1. Ba₃Si₆O₁₂N₂ [P3̄]: r2SCAN compliances at 0 K (S11 + S12) 4.70 1/TPa, compliances at 0 K (S13) -1.27 1/TPa, compliances at 0 K (S33) 9.31 1/TPa
2. rhombohedral perovskite lanthanum gallate: r2SCAN compliances at 0 K (S11 + S12) 2.59 1/TPa, compliances at 0 K (S13) -0.82 1/TPa, compliances at 0 K (S33) 3.60 1/TPa
3. BaCu₂O₃ [Cmmm]: r2SCAN compliances at 0 K (S11) 6.00 1/TPa, compliances at 0 K (S22) 5.24 1/TPa, compliances at 0 K (S33) 11.0 1/TPa, compliances at 0 K (S12) -2.45 1/TPa, compliances at 0 K (S13) -1.16 1/TPa, compliances at 0 K (S23) -1.45 1/TPa
4. Ba3In2O6 [I4/mmm]: r2SCAN compliances at 0 K (S11 + S12) 4.82 1/TPa, compliances at 0 K (S13) -1.78 1/TPa, compliances at 0 K (S33) 7.77 1/TPa